Calculated properties

When AuCu3-type ScIn3 (Pm-3m) is calculated with DFT-PBEsol, the unit-cell volume (Z = 1) is 88.22 Å³ and the volume per atom is 22.06 Å³.
When rhenium tetrachloride (#139) is calculated with r2SCAN+rVV10, the volume of the unit cell is 231.0 Å³, the number of formula units Z is 2 and the volume per atom is 23.10 Å³.
We ran DFT (r2SCAN) on Sr5Ta4O15 (#165) and found that its unit cell volume (48 atoms) is 639.8 Å³.
We ran rMS-RPBEl on B2 PdAl (Pm-3m) and found that its unit cell volume (2 atoms) is 28.63 Å³ and its volume per atom is 14.31 Å³.
When Sr4NiCu3 (#187) is calculated with DFT (r2SCAN), the cell volume V (Z = 1) is 245.0 Å³.
When Y3AlN4 (#166) is calculated with DFT (LDA), the cell volume V (hexagonal axes, 24 atoms) is 301.1 Å³ and the volume per atom is 12.55 Å³.
When Ag3Br2F (#36) is calculated with DFT (r2SCAN), the unit cell volume (Z = 4) is 518.2 Å³.
When NbCo3 (#186) is calculated with revPBE+D3, the unit cell volume is 283.7 Å³ and the number of atoms in the cell is 24.